- NpGa₃ [P4/mmm]: PBEsol (remark: not the ground state) magnetic moment per atom 0.00 μB per atom
- Al2VO5 [Cmcm]: r²SCAN+rVV10 (remark: the magnetic order is undecided) magnetic moment per atom 0.12 μB per atom
- Zr₂CoPt [Amm2]: r2SCAN magnetic moment per atom 0.00 μB per atom
- Fe₂Rh₅Zn [I4/mmm]: r2SCAN magnetic moment per atom 0.00 μB per atom